First-principles data

According to DFT-r2SCAN, Cu4P [I-42m] has an energy above the hull (EAH) of 86 meV per atom, a cohesive energy per atom of 3.78 eV/atom, a density of states at the Fermi energy of 0.19 per eV per atom, a bare Sommerfeld coefficient of 2.20 mJ/(mol K²) and a theoretical density of 7.37 g/cc. At the DFT-r2SCAN level, MgTi2Pt3 [Cmmm] shows an energy above the hull (EAH) of 32 meV per atom, a cohesive energy per atom of 5.64 eV/atom, a density of states at the Fermi energy of 0.54 per eV per atom, a bare Sommerfeld coefficient of 7.56 mJ/(mol K²), a theoretical density of 12.65 g/cc and a formation energy with SOC of -0.933 eV/atom.